According to r2SCAN+rVV10, Zr2TaS5Te (Cm) has a cell volume V (18 atoms) of 420.9 Å³ and a volume per atom of 23.39 Å³.

At the r2SCAN level, rhombohedral Zn (R-3m) shows a cell volume (hexagonal axes) of 45.03 Å³ and a number of atoms in the cell of 3.

At the r2SCAN level, orthorhombic Ge3 Zr2 (Pmmn) shows a unit cell volume of 741.2 Å³ and a number of atoms in the cell of 40.

At the SevenNet-0 (machine-learned potential) level, trigonal F6 Fe1 Li1 Na2 (P-3m1) shows a unit cell volume (Z = 1) of 138.3 Å³.

According to HSE06, KGdSeS (P2/m) has a volume of the conventional unit cell of 226.6 Å³ and a number of atoms in the cell of 8.

According to r2SCAN+rVV10, monoclinic Na2 O10 Te2 U1 (C2/m) has a conventional cell volume (Z = 2) of 407.4 Å³.

According to r2SCAN, orthorhombic Cu11 Ga4 Zn1 (Cmm2) has a unit-cell volume of 393.6 Å³, a number of atoms in the cell of 32 and a volume per atom of 12.30 Å³.

At the r2SCAN level, Na3NbSbO2(PO4)3 (Cc) shows a conventional cell volume (88 atoms) of 1106 Å³.

At the PBEsol level, rhombohedral BaBiO3 (R-3) shows a cell volume (hexagonal axes, 30 atoms) of 491.8 Å³ and a volume per atom of 16.39 Å³.

At the r2SCAN0 level, cubic Eu1 F2 (Fm-3m) shows a cell volume of 196.4 Å³ and a number of formula units Z of 4.

At the PET-OMAD-S+D3(BJ) (machine-learned potential) level, Li5NBr2 (Immm) shows a cell volume of 252.2 Å³ and a number of atoms in the cell of 16.

At the SevenNet-0 (machine-learned potential) level, CsH3Zn2S2O10 (C2/m) shows a unit-cell volume (Z = 2) of 490.8 Å³.

At the r2SCAN+rVV10 level, rhombohedral Rh2 Se5 Si1 (R-3m) shows a unit cell volume (hexagonal axes, Z = 3) of 525.6 Å³.

According to PET-OMAD-S (machine-learned potential), cubic Ag1 Al1 Li2 (F-43m) has a cell volume V (16 atoms) of 242.0 Å³ and a volume per atom of 15.13 Å³.

At the r2SCAN level, CaTaO2N (Cc) shows a unit cell volume of 250.8 Å³ and a number of formula units Z of 4.

According to PET-OMAD-S (machine-learned potential), tetragonal Cu1 Sb3 Ta2 (P-4m2) has a volume of the unit cell of 115.4 Å³ and a number of atoms in the cell of 6.